Simulation summary

formula  space group  functional  density of states at the Fermi energy [per eV per atom]
TiCoNiGa  F4̄3m, #216  r²SCAN  0.21
Ti₆VBi₂  P6̄2m, #189  r²SCAN  0.82
LaMgSn  Pnma  r²SCAN  0.44
Mg₂Al₃Sn  R3̄m, #166  r²SCAN  0.42